Computed values

Crystal & Space group & System & Functional & Highest power factor over relaxation time (300 K) [×10¹⁰ W/(m K² s)] & Highest power factor over relaxation time (600 K) [×10¹⁰ W/(m K² s)] & Highest power factor over relaxation time (900 K) [×10¹⁰ W/(m K² s)] \\
\hline
strontium pyrosulfate & P-1 & n-type carriers & r²SCAN + SOC & 3.3 & 9.3 & 16 \\